Simulation summary

[HSE06 + SOC] GaN/In0.375Al0.5625Ga0.0625N interface on GaN(10−10): computed energy gap of GaN = 3.22 eV
[HSE06 + SOC] In0.375Al0.625N/GaN interface on GaN(10−10): computed energy gap of In0.375Al0.625N = 2.911 eV, computed energy gap of GaN = 3.222 eV